1. RhIrS3 (R-3), temperature: 300, grain: 20: r2SCAN+rVV10 max. principal κL (300 K, BTE, r2SCAN) 24.67 W/m·K, isotopically pure average lattice thermal conductivity at room temperature (r2SCAN, BTE) 24.76 W/m·K, r2SCAN BTE 4ph share of heat-carrying phonon scattering at room temperature 2.1 %, MFP below which phonons contribute 50% of κ_lat at room temperature (r²SCAN, BTE) 155.9 nm, aa component of the lattice thermal conductivity tensor at room temperature (BTE with r2SCAN force constants) 24.35 W/m·K, lattice contribution to the thermal conductivity along b at room temperature (Boltzmann transport, r2SCAN meta-GGA) 24.35 W/m·K